Formula & Space group & Method & Electrical resistivity of a square nanowire 8 nm wide at 300 K [uOhm cm] \\
\hline
ordered PdHg0.5Zn0.5 & I4/mmm & PBEsol & 12.1 \\
distrontium nitride & P-3m1 & PBEsol & 30.2 \\